DFT results

With r²SCAN+rVV10, we obtain for glassy GeSbSe (atomic ratio Ge:Sb:Se = 22:42:36) (remark: a learned potential made the glass) a vibrational entropy at 300 K of 5.22 k_B per atom and a zero-point energy of 23.1 meV/atom.
Calculations on glassy AsSeS (atomic ratio As:Se:S = 18:43:39) with r²SCAN+rVV10 (remark: a learned potential made the glass) yield a vibrational entropy at 300 K of 4.67 k_B per atom and a zero-point energy of 32.2 meV/atom.
Calculations on melt-quenched amorphous FeTaB (atomic ratio Fe:Ta:B = 58:16:26) with DFT (r2SCAN) (remark: a learned potential made the glass) yield a vibrational entropy at 300 K of 3.04 k_B per atom and a zero-point energy of 51.0 meV/atom.
Calculations on amorphous Hf37Ta31Al25Zr7 oxide with r²SCAN+rVV10 (remark: a learned potential made the glass) yield a vibrational entropy at 300 K of 2.27 k_B per atom and a zero-point energy of 73.9 meV/atom.
Calculations on melt-quenched amorphous CuLa (atomic ratio Cu:La = 51:49) with DFT (r2SCAN) (remark: a learned potential made the glass) yield a vibrational entropy at 300 K of 5.75 k_B per atom and a zero-point energy of 17.8 meV/atom.
Calculations on amorphous Ge18Te72Se10 with r²SCAN+rVV10 (remark: a learned potential made the glass) yield a vibrational entropy at 300 K of 5.82 k_B per atom and a zero-point energy of 19.7 meV/atom.
With r²SCAN+rVV10, we obtain for amorphous Sn70Si30 oxide (remark: a learned potential made the glass) a vibrational entropy at 300 K of 2.19 k_B per atom and a zero-point energy of 79.2 meV/atom.
Calculations on glassy Zr–Nb–Al–O (18.2 at.% Zr, 8.3 at.% Nb, 6.6 at.% Al and 66.9 at.% O) with r²SCAN+rVV10 (remark: a learned potential made the glass) yield a vibrational entropy at 300 K of 2.12 k_B per atom and a zero-point energy of 73.5 meV/atom.
With r²SCAN+rVV10, we obtain for glassy Hf–Sc–O–N (28.2 at.% Hf, 12.1 at.% Sc, 29.8 at.% O and 29.8 at.% N) (remark: a learned potential made the glass) a vibrational entropy at 300 K of 2.42 k_B per atom and a zero-point energy of 67.9 meV/atom.
With r²SCAN+rVV10, we obtain for glassy Si–Al–Ca–O (19.3 at.% Si, 10.2 at.% Al, 8.3 at.% Ca and 62.2 at.% O) (remark: a learned potential made the glass) a vibrational entropy at 300 K of 1.85 k_B per atom and a zero-point energy of 93.1 meV/atom.
With DFT (r2SCAN), we obtain for melt-quenched amorphous NiCaWP (atomic ratio Ni:Ca:W:P = 67:16:5:12) (remark: a learned potential made the glass) a vibrational entropy at 300 K of 3.73 k_B per atom and a zero-point energy of 36.1 meV/atom.
Calculations on glassy Si–Al–O–N (26.6 at.% Si, 14.3 at.% Al, 27.8 at.% O and 31.3 at.% N) with r²SCAN+rVV10 (remark: a learned potential made the glass) yield a vibrational entropy at 300 K of 1.42 k_B per atom and a zero-point energy of 104 meV/atom.